Simulation summary

Ag2CdSnSe2S2 (Fmm2), F on S's site, in the growth that favours it most by r2SCAN+rVV10 with HSE06 band edges => formation energy in the +1 charge state with the Fermi level at the valence band maximum 0.73 eV, formation energy in the -1 charge state with the Fermi level at the valence band maximum 2.13 eV
8H-carborundum, Ti_Si, site 2b at 1/3 2/3 0.38, in the growth that favours it most by r2SCAN with HSE06 band edges => formation energy in the 0 charge state with the Fermi level at the valence band maximum 2.34 eV, formation energy in the -1 charge state with the Fermi level at the valence band maximum 5.32 eV
C15H12Br2N2O3 (No. 9), Va_Br, site 4a at 0.09 0.27 0.56, in equilibrium with the phases into which the crystal would decompose by r2SCAN+rVV10 with HSE06 band edges => formation energy in the +1 charge state with the Fermi level at the valence band maximum 2.32 eV, formation energy in the 0 charge state with the Fermi level at the valence band maximum 1.68 eV, formation energy in the -1 charge state with the Fermi level at the valence band maximum 4.39 eV
Cu3PSe3S (No. 8), F_S, in the growth that favours it most by r2SCAN with HSE06 band edges => formation energy in the -1 charge state with the Fermi level at the valence band maximum 1.95 eV
lithium hexatitanate (No. 12), Va_O, site 4i at 0.16 0 0.9, in the growth that favours it most by r2SCAN with HSE06 band edges (remark: further charges may be stable) => formation energy in the +2 charge state with the Fermi level at the valence band maximum -5.52 eV, formation energy in the +1 charge state with the Fermi level at the valence band maximum -1.80 eV
AgMgGaSe3 (Cm), Mg on Ag's site, in the growth that favours it most by r2SCAN+rVV10 with HSE06 band edges => formation energy in the +1 charge state with the Fermi level at the valence band maximum -0.39 eV, formation energy in the 0 charge state with the Fermi level at the valence band maximum 0.88 eV
kesterite-type copper zinc tin sulphide, Li_Zn, in the growth that favours it most by r2SCAN with HSE06 band edges => formation energy in the 0 charge state with the Fermi level at the valence band maximum 0.86 eV, formation energy in the -1 charge state with the Fermi level at the valence band maximum 0.92 eV
Sr4SbAsO (I4mm), Li on Sr's site, site 4b at 0 0.5 0.16, in the growth that favours it most by r2SCAN+rVV10 with HSE06 band edges (remark: further charges may be stable) => formation energy in the 0 charge state with the Fermi level at the valence band maximum 1.18 eV, formation energy in the -1 charge state with the Fermi level at the valence band maximum 1.33 eV